First-principles data

crystal  space group  theory  result
AuRb5O2  Cmcm, orthorhombic  r²SCAN+rVV10  nearest-neighbour Rb–O distance 2.61 Å; nearest-neighbour Rb–Au distance 3.45 Å
Zn4Mg8Ba  I4/mmm, tetragonal  r2SCAN  shortest Zn–Zn bond length 2.77 Å; nearest-neighbour Mg–Zn distance 2.87 Å; shortest Mg–Mg bond length 2.96 Å; nearest-neighbour Ba–Mg distance 3.52 Å